First-principles data

r²SCAN+rVV10 predicts that MnTe4Y2 (Fd-3m, cubic) has a formation energy of -1.34 eV atom⁻¹.